compound & symmetry & method & result \\
\hline
trigonal HgPb$_{2}$S$_{4}$Zn & P3m1 & HSE & density 5.929 g/cm^3; average nearest-neighbor distance 2.569 angstrom; cell length a 4.085 angstrom; c lattice constant 15.67 angstrom; average distance from the Pb site to its 4 nearest neighbors 2.853 angstrom \\
Li2La2Si3 & Cmcm & r²SCAN & density 4.23 g/cm^3; formation energy ΔE$_{cp}$ relative to the most competing phases -12 meV atom⁻¹; cohesive energy (E$_{coh}$) 4.26 eV per atom; density of states at the Fermi level 0.14 per eV per atom \\